Calculated properties

Task: estimate the r²SCAN+U+rVV10 result for Mn2O3 (manganese(III) oxide) (space group Fdd2, orthorhombic).
Answer: density 5.25 g/cm³
Experiment gives Mn2O3 (cubic, Ia-3) a density of 5 g/cm³ (298 K).

Q: What does DFT (PBE) give for ThPtAs (space group P63/mmc, hexagonal)?
A: The volume is 21.9 Å³/atom.

Q: What does DFT (r2SCAN) give for A15 V3Sb (space group Pm-3n, cubic)?
A: The density is 7.73 g/cm³, the cohesive energy is 4.42 eV/atom and the states at Fermi level is 0.42 per eV per atom.

Q: What does DFT (r2SCAN) give for Zr2Cu2Zn (space group P4/mbm, tetragonal)?
A: The density is 7.37 g/cm³, the energy above competing phases is 49 meV/atom, the cohesive energy is 4.32 eV/atom and the states at Fermi level is 0.83 per eV per atom.